RPA@r²SCAN predicts that TaW₃B₄ (Cm) has a mixing energy relative to WB and TaB in the Cmcm structure of -11.85 meV/atom.